First-principles data

Hf2TiSiO8 (P2/m), under 6 GPa by GLLB-SC -> CBM effective mass 1.71 mₑ
defect chalcopyrite magnesium gallium selenide by r2SCAN+rVV10 -> shortest Ga–Se bond length 2.41 Å, shortest Mg–Se bond length 2.57 Å
NaGdHgF6 (P3) by DFT-r2SCAN -> electron density-of-states effective mass 0.53 mₑ, Nc at 300 K 9.7e+18 cm^-3, E(next same-spin CB) − E(lowest CB) 2.17 eV, energy distance to the bottom of the conduction band of opposite spin 0.02 eV, hole mass 5.7 mₑ, mdh* 8.9 mₑ
SrPd (Cmcm) by DFT-r2SCAN -> pressure coefficient dω/dp of the highest optical phonon 4.1 cm-1/GPa, −d ln ω_max/d ln V 1.20, minimum mode Grüneisen parameter γ_min (ω ≥ 50 cm-1) 0.4, bulk modulus B 42 GPa
Y2Mn2Co15 (R-3m) by DFT-r2SCAN -> DOS at EF 0.58 per eV per atom
Ni2Al (I4/mcm) by PBEsol+DMFT -> max. long-lived d moment (PM state) 0.098 Bohr magnetons, largest instantaneous d-shell magnetic moment 0.970 Bohr magnetons, quasiparticle mass enhancement 1.440
Be5Te3Se2 (I-4m2), interstitial H, in the growth that favours it most by r2SCAN with HSE06 band edges -> ΔEf(q = +1) with the Fermi energy at the VBM 1.46 eV, ΔEf(q = -1) with the Fermi energy at the VBM 3.21 eV
Ti2CoIr2AgAl2 (P-4m2) by DFT-r2SCAN -> G 79.3 GPa, Young's modulus E 210 GPa, ν 0.32, calculated density 10.1 g/cm³, bulk modulus (K) 195 GPa, A^U 1.1
SrErCuS3 (Cmcm) by DFT-r2SCAN -> number of 5d electrons per erbium atom in filled states 2.0, number of 3d electrons per copper atom in filled states 9.7, occupied Cu 3d band centre relative to the VBM -1.90 eV, number of 3p electrons per sulfur atom in filled states 5.0, occupied S 3p band centre relative to the VBM -2.98 eV
Cu2HgSiSeS3 (Cm), n-type carriers by r2SCAN + SOC (remark: The undoped crystal's own electrons and holes change the coefficient by 10 μV/K or more up to 10¹⁹ per cm³ at 900 K, and the second set's often at heavier doping and lower temperature too. Those values hang on the gap, and on giving electrons and holes the same relaxation time. r2SCAN usually makes a gap too narrow. HSE06 gives these bands a gap of 1.39 eV) -> S (600 K, doping 1e+18 cm⁻³) -364 uV/K, S (600 K, doping 1e+19 cm⁻³) -191 uV/K, S (600 K, doping 1e+20 cm⁻³) -102 uV/K
ScPd3B (Pm-3m) by DFT-HSE06 -> calculated electronic band gap 0.00 eV
AuAl2(111)/SnS2 monolayer contact by r2SCAN+rVV10 (remark: the sheet didn't stay whole) -> work of adhesion W_adh for rigid separation 2.58 J/m2, out-of-plane spacing between the 2D layer and the electrode 1.62 Å, WF of the contact 4.56 eV
CaZnGa (Pnma) by DFT-r2SCAN -> cell volume per atom 20.7 A^3/atom
SrAg2Au3 (P6/mmm) by DFT-r2SCAN -> cell volume per atom 21.3 A^3/atom
Sr3P4 (Fdd2) by r2SCAN+rVV10 -> vibrational free energy at 50 K 34 meV/atom, vibrational free energy at 100 K 31 meV/atom, vibrational free energy at 200 K 13 meV/atom, vibrational free energy at 298 K -16 meV/atom, vibrational free energy at 600 K -145 meV/atom, vibrational free energy at 1000 K -375 meV/atom
CaCo2O4 (Pnma) by DFT-HSE06 -> κph at 300 K along the most thermally conductive direction, from the BTE at the HSE06 level 52.12 W m-1 K-1